First-principles data

[PBEsol+DMFT] TaV2N (space group C2/m), (001) surface, 5.6 Å film: Sommerfeld coefficient γ = 29.528 mJ/(mol K²)
[PBEsol+DMFT] ZrTi (space group P-3m1, trigonal), 2/2 superlattice: Sommerfeld coefficient γ = 5.060 mJ/(mol K²)